DFT results

CoDy₆Te₂ (P6̄2m, No. 189) by r²SCAN → Curie point with 4f moments omitted 84 K, mean-field transition temperature TMF without 4f moments 143 K, Curie–Weiss temperature excluding 4f moments 143 K, bandwidth of the spin-wave dispersion 61 meV